At the r²SCAN+rVV10 with HSE06 band edges level, N on the S site (N_S) in niobium trisulfide in #14 (Wyckoff position 4e at (0.13, 0.07, 0.92)) shows a unpaired electrons (charge +1) of 0.00, a unpaired electrons (charge 0) of 1 and a unpaired electrons (charge -1) of 0.00.
According to r²SCAN with HSE06 band edges, F on the O site (F_O) in monoclinic aluminum niobate in #12 (on the 4i (0.37, 0, 0.81) site) (remark: further charges may be stable) has a unpaired electrons (charge +1) of 0.00 and a unpaired electrons (charge 0) of 1.
According to r²SCAN with HSE06 band edges, a Sr antisite on the Sc site (Sr_Sc) in orthorhombic GaScSr₂O₅ (remark: further charges may be stable) has a unpaired electrons (charge 0) of 1 and a unpaired electrons (charge -1) of 0.00.
At the r²SCAN with HSE06 band edges level, a vacancy on the Ti sublattice (V_Ti) in sodium platinum titanium oxide (Na₄Pt₃TiO₈) in #12 shows a unpaired electrons (charge -1) of 3, a unpaired electrons (charge -2) of 0.00, a unpaired electrons (charge -3) of 1 and a unpaired electrons (charge -4) of 0.00.
At the r²SCAN+rVV10 with HSE06 band edges level, Sb on the Ge site (Sb_Ge) in MgCu₂GeTe₄ in #121 shows a unpaired electrons (charge +1) of 0.00 and a unpaired electrons (charge 0) of 1.
According to r²SCAN with HSE06 band edges, N on O's site in Tb2Ti2O5S2 in I4/mmm (site 8g at 0 0.5 0.1) (remark: further charges may be stable) has a unpaired electrons (charge 0) of 1 and a unpaired electrons (charge -1) of 0.00.
At the r²SCAN+rVV10 with HSE06 band edges level, interstitial S (Sᵢ) in ordered CdSe₀.₂₅S₀.₇₅ in #160 shows a unpaired electrons (charge +1) of 1 and a unpaired electrons (charge 0) of 0.00.
At the r²SCAN with HSE06 band edges level, interstitial S (Sᵢ) in HfKS₂F in #11 shows a unpaired electrons (charge +2) of 0.00, a unpaired electrons (charge 0) of 0.00, a unpaired electrons (charge -1) of 1 and a unpaired electrons (charge -2) of 0.00.
At the r²SCAN with HSE06 band edges level, a Ta antisite on the Sc site (Ta_Sc) in scandium tantalate in #30 (remark: further charges may be stable) shows a unpaired electrons (charge +2) of 0.00, a unpaired electrons (charge +1) of 1, a unpaired electrons (charge -1) of 1 and a unpaired electrons (charge -2) of 0.00.
According to r²SCAN with HSE06 band edges, F on the O site (F_O) in strontium orthostannate in #64 (Wyckoff position 8f (0, 0.16, 0.05)) has a unpaired electrons (charge +1) of 0.00, a unpaired electrons (charge 0) of 1 and a unpaired electrons (charge -1) of 0.00.
According to r²SCAN with HSE06 band edges, a vacancy on the Na sublattice (V_Na) in BeNa₂SiO₄ in #14 (Wyckoff position 4e at (0.26, 0.68, 0.14)) (remark: further charges may be stable) has a unpaired electrons (charge 0) of 1 and a unpaired electrons (charge -1) of 0.00.
According to r²SCAN with HSE06 band edges, F on the O site (F_O) in zircon-type scandium vanadate in #141 (remark: further charges may be stable) has a unpaired electrons (charge +1) of 0.00 and a unpaired electrons (charge 0) of 1.
At the r²SCAN with HSE06 band edges level, La on Ca's site in Ca2SiS4 in Pnma (site 4c at 0.23 0.25 0.48) (remark: further charges may be stable) shows a unpaired electrons (charge +1) of 0.00 and a unpaired electrons (charge 0) of 1.
According to r²SCAN+rVV10 with HSE06 band edges, a vacancy on the Se sublattice (V_Se) in MoW₂Te₂Se₄ in #187 (2h site at (1/3, 2/3, 0.25)) has a unpaired electrons (charge 0) of 0.00, a unpaired electrons (charge -1) of 1 and a unpaired electrons (charge -2) of 0.00.
According to r²SCAN with HSE06 band edges, N on O's site in ErBi2O4Cl in P4/mmm has a unpaired electrons (charge +3) of 2, a unpaired electrons (charge +2) of 1, a unpaired electrons (charge +1) of 0.00, a unpaired electrons (charge 0) of 1 and a unpaired electrons (charge -1) of 0.00.
According to r²SCAN with HSE06 band edges, P on the S site (P_S) in monoclinic gallium(III) sulfide in #9 (on the 4a site, fractional coordinates 0.36, 0.41, 0.12) has a unpaired electrons (charge +1) of 0.00, a unpaired electrons (charge 0) of 1 and a unpaired electrons (charge -1) of 0.00.
At the r²SCAN+rVV10 with HSE06 band edges level, Sn on the S site (Sn_S) in tungstenite (tungsten disulfide) in #194 shows a unpaired electrons (charge +1) of 1, a unpaired electrons (charge -1) of 1 and a unpaired electrons (charge -2) of 0.00.
At the r²SCAN with HSE06 band edges level, interstitial B in PdB2O4 in I-42d shows a unpaired electrons (charge +2) of 1, a unpaired electrons (charge +1) of 0.00 and a unpaired electrons (charge 0) of 1.
According to r²SCAN with HSE06 band edges, Pt on the In site (Pt_In) in indium gallium zinc oxide in #160 (remark: further charges may be stable) has a unpaired electrons (charge +1) of 0.00 and a unpaired electrons (charge 0) of 1.
At the r²SCAN+rVV10 with HSE06 band edges level, F on the S site (F_S) in ordered MgSe₀.₇₅S₀.₂₅ in #31 shows a unpaired electrons (charge +1) of 0.00, a unpaired electrons (charge 0) of 1 and a unpaired electrons (charge -1) of 0.00.
According to r²SCAN with HSE06 band edges, interstitial O (Oᵢ) in magnesium tungsten oxide (Mg₃WO₆) in #148 has a unpaired electrons (charge +2) of 0.00, a unpaired electrons (charge +1) of 1, a unpaired electrons (charge 0) of 0.00 and a unpaired electrons (charge -2) of 0.00.
At the r²SCAN with HSE06 band edges level, P on Se's site in Na2Se3 in Pnma (site 4c at 0.38 0.25 0.2) shows a unpaired electrons (charge +1) of 0.00, a unpaired electrons (charge 0) of 1 and a unpaired electrons (charge -1) of 0.00.
According to r²SCAN with HSE06 band edges, vanadium on the Ga site in barium neodymium gallium oxide (BaNdGaO₄) in #19 has a unpaired electrons (charge +2) of 0.00, a unpaired electrons (charge +1) of 1, a unpaired electrons (charge 0) of 2, a unpaired electrons (charge -2) of 2, a unpaired electrons (charge -3) of 3 and a unpaired electrons (charge -4) of 4.
At the r²SCAN with HSE06 band edges level, Fe on the In site (Fe_In) in praseodymium indate in #62 shows a unpaired electrons (charge +2) of 3, a unpaired electrons (charge +1) of 4, a unpaired electrons (charge 0) of 5 and a unpaired electrons (charge -1) of 4.
According to r²SCAN with HSE06 band edges, interstitial Te in BaGeTeO6 in P312 has a unpaired electrons (charge +4) of 0.00, a unpaired electrons (charge +3) of 1, a unpaired electrons (charge +2) of 0.00, a unpaired electrons (charge +1) of 1 and a unpaired electrons (charge 0) of 0.00.
According to r²SCAN+rVV10 with HSE06 band edges, Hg on Al's site in AgHg2AlTe4 in I-42m has a unpaired electrons (charge 0) of 1 and a unpaired electrons (charge -1) of 0.00.
At the r²SCAN with HSE06 band edges level, Be on Al's site in BeAl2SiN4 in I-42m (remark: further charges may be stable) shows a unpaired electrons (charge 0) of 1 and a unpaired electrons (charge -1) of 0.00.
At the r²SCAN with HSE06 band edges level, Nb on the Mo site (Nb_Mo) in scheelite-type strontium molybdate (remark: further charges may be stable) shows a unpaired electrons (charge +1) of 0.00, a unpaired electrons (charge 0) of 1 and a unpaired electrons (charge -1) of 0.00.